Crystal & Symmetry & Functional & Formation energy per atom [eV atom⁻¹] \\
\hline
Cu2Se3 & R-3m & rVV10 & -0.01 \\